Calculated properties

## Cu4SnGeS2Te4 (Pmm2), 1 + 1 superlattice
r2SCAN+SOC results
density of states within about 0.4 eV of the Fermi level: 0.262 states/eV per atom

## Zr3CoAu5Al3 (Imm2)
HSE06 results
density of states within about 0.4 eV of the Fermi level: 0.262 states/eV per atom